DFT results

At the optB88-vdW level, LuScO2I2 [P4mm] shows a unit cell volume (Z = 1) of 132.6 Å³.

At the DFT (PBEsol) level, BiAlO3 [R-3c] shows a unit cell volume (hexagonal axes) of 321.7 Å³, a number of formula units Z of 6 and a volume per atom of 10.72 Å³.

At the PET-MAD-S 1.6+D3(BJ) (machine-learned potential) level, Ca4TeSeF4 [Cmmm] shows a unit cell volume of 367.2 Å³ and a number of formula units Z of 2.

At the DFT (r2SCAN) level, ThUC2 [R-3m] shows a unit cell volume (hexagonal axes) of 202.6 Å³ and a number of formula units Z of 3.

At the LAK level, TiRu4Si3 [Pmmm] shows a unit cell volume (Z = 1) of 105.4 Å³.

According to DFT (r2SCAN), Cs2TeBrClF4 [P-1] has a unit cell volume of 513.9 Å³ and a number of atoms in the cell of 18.

At the MACE-MPA-0 (machine-learned potential) level, HfZrSi2O8 [I-4m2] shows a unit cell volume of 268.3 Å³ and a number of formula units Z of 2.

At the rev-vdW-DF2 level, TiHf2S6 [P-31m] shows a unit cell volume (Z = 1) of 188.4 Å³.

At the DFT (r2SCAN) level, La4Rh3Se [R-3m] shows a unit cell volume (hexagonal axes, 24 atoms) of 637.9 Å³ and a volume per atom of 26.58 Å³.

At the PBE+U level, V2Cr2TlO10 [C2/m] shows a unit cell volume of 416.7 Å³ and a number of formula units Z of 2.

According to DFT (r2SCAN), Na2Li [I4/mcm] has a unit cell volume (Z = 4) of 394.8 Å³.

According to DFT (r2SCAN), ThMgAsN [R-3m] has a unit cell volume (hexagonal axes) of 487.4 Å³ and a number of formula units Z of 6.

According to PET-OMat-S (machine-learned potential), TaNiGa [P-62m] has a unit cell volume of 129.9 Å³ and a number of formula units Z of 3.

At the PET-OMat-S (machine-learned potential) level, ordered MgMnSn0.5Si0.25Ge0.25 [Imm2] shows a unit cell volume of 427.6 Å³ and a number of atoms in the cell of 24.

According to DFT (PBE), Cs2TlVF6 [Fm-3m] has a unit cell volume of 823.9 Å³ and a number of atoms in the cell of 40.

According to r²SCAN+rVV10, Na2Hf(OH)6 [R-3] has a unit cell volume (hexagonal axes) of 423.9 Å³ and a number of formula units Z of 3.

At the DFT (r2SCAN) level, Ta4FeCo [I422] shows a unit cell volume of 184.5 Å³ and a number of atoms in the cell of 12.

According to r²SCAN+D3(BJ)-ATM, Cu2O [P43212] has a unit cell volume of 150.1 Å³ and a number of formula units Z of 4.

At the GFN1-xTB (tight binding) level, In5P3As2 [I-4m2] shows a unit cell volume of 542.5 Å³ and a number of formula units Z of 2.

At the SevenNet-l3i5 (machine-learned potential) level, ordered PbZr0.5Ti0.5O3 [P4/mmm] shows a unit cell volume (10 atoms) of 137.0 Å³ and a volume per atom of 13.70 Å³.

According to DFT (r2SCAN), Ca2Ir3O9 [Im-3] has a unit cell volume (56 atoms) of 786.8 Å³.

At the PET-OMat (a learned potential that was trained on PBE), at its own relaxed structure and not DFT's level, full-Heusler Rh2MnGe shows a unit cell volume of 223.8 Å³ and a number of atoms in the cell of 16.

According to PET-OMAD-S (machine-learned potential), In2B3P5 [Imm2] has a unit cell volume of 319.9 Å³ and a number of formula units Z of 2.

At the DFT (LDA) level, h-scandium mononitride [P63/mmc] shows a unit cell volume (Z = 2) of 51.34 Å³ and a volume per atom of 12.83 Å³.

At the DFT (PBE) level, RuFe [Pm-3m] shows a unit cell volume (2 atoms) of 25.95 Å³.

According to r²SCAN-L, Pd4SnBi [F-43m] has a unit cell volume (Z = 4) of 452.2 Å³ and a volume per atom of 18.84 Å³.

At the Stillinger-Weber (force field) level, ordered ZnSe0.8Te0.2 [I-4m2] shows a unit cell volume of 479.7 Å³ and a number of atoms in the cell of 20.

At the revTPSS level, Sc3C4 [P4/mnc] shows a unit cell volume (70 atoms) of 840.0 Å³.

According to r²SCAN+rVV10, Pt3Rh2Se10 [P-3m1] has a unit cell volume of 303.8 Å³ and a number of formula units Z of 1.

According to DFT (r2SCAN), HfRhPtIn [I-4m2] has a unit cell volume of 136.2 Å³ and a number of formula units Z of 2.

At the DFT (PBEsol) level, Sc5YN6 [P2/m] shows a unit cell volume (Z = 1) of 140.1 Å³ and a volume per atom of 11.67 Å³.

According to DFT (r2SCAN), Ca3Lu5Ni4Ge12 [Pmmm] has a unit cell volume (24 atoms) of 465.4 Å³.